monoclinic B1 N2 Na3 [#14] (at T = 300 K) was studied in r2SCAN, where its lattice thermal conductivity (a) equals 2.7 W/(m K), its lattice thermal conductivity (b) equals 2.3 W/(m K) and its lattice thermal conductivity (c) equals 2.7 W/(m K). Within AM05, orthorhombic C1 Fe1 Y2 [#71] (antiferromagnetic order between adjacent (110) planes) is found to have a net magnetic moment of 0.00 μB/atom. Within HSE06, RbAgSiCl6 [P312] (remark: doubtful) is found to have a hole mass (harmonic mean over directions) of 4.457 m_e. Within r2SCAN with HSE06 band edges, Mg on Al's site in Cu2GaAlSe2S2 [C2] (in the growth that favours it most) is found to have a formation energy with Fermi level in mid gap of -0.03 eV. Within vdW-DF2, Rb2CuCl4 [Cmce] is found to have a formation energy of -1.64 eV/atom. Within r2SCAN+rVV10, Zr2PTe2 [R-3m] is found to have a states at the Fermi level per eV per atom of its element (Zr 4d) of 0.54, a states at the Fermi level per eV per atom of its element (P 3p) of 0.087, a states at the Fermi level per eV per atom of its element (Te 5s) of 0.007 and a states at the Fermi level per eV per atom of its element (Te 5p) of 0.21. cubic Ca3 Rh4 Si4 [#217] was studied in r2SCAN, where its elastic constant (C11) equals 203 GPa, its elastic constant (C12) equals 82.3 GPa and its elastic constant (C44) equals 46.4 GPa. Mn and S on each other's sites in orthorhombic Mn1 S2 [#58] (charge: 0) was studied in r2SCAN (remark: ends as another defect, in which an exchanged atom lies far from the site that it was given), where its energy to exchange two nearby atoms equals 1.92 eV.